1. Fe5Ga2Ge (I4/mmm): DFT-PBEsol DOS within ~0.2 eV of E_F 0.840 states/eV per atom, spin polarization ratio near the Fermi energy 45.74 %, largest on-site spin moment 2.219 Bohr magnetons
2. NaCs2SbCl6 double perovskite(311) surface: r2SCAN+rVV10 surface energy per unit area 0.31 J/m^2
3. AlLa(100) surface (Cmcm): DFT (r2SCAN) surface energy per unit area 1.06 J/m^2
4. beta-tellurium(IV) oxide, nitrogen atom occupying an oxygen lattice site, 8c site (0.14, 0.17, 0.97), most favorable growth conditions for this defect: r2SCAN+rVV10 with HSE06 band edges formation energy (E_F = E_g/2) 3.03 eV
5. CaMnGe (P4/nmm), at 300 K: DFT (r2SCAN) size of cubic forces relative to harmonic forces in per cent for classical thermal motion 18, percent of heat-carrying phonon scattering due to four-phonon processes 9, percentage contribution of tunneling to thermal conductivity 1
6. C22H25NO5S (P1): r2SCAN+rVV10 magnitude of C_Q(S) 29.6 MHz, S NQR frequency ν_NQR (highest line) 16.6 MHz
7. C3H3KN10O2 (P-1): r2SCAN+rVV10 EFG V_zz (K) -1.27 ×10²¹ V/m², asymmetry parameter of the electric field gradient at K 0.91, magnitude of C_Q(K) 1.86 MHz, K NQR frequency ν_NQR (highest line) 1.05 MHz
8. Sc2ZrNbO (P4/mmm): DFT (r2SCAN) C_abs/V of a small sphere in water (400–700 nm) 16 μm²/μm³, C_abs/V of a small sphere in water (700–1350 nm) 5.4 μm²/μm³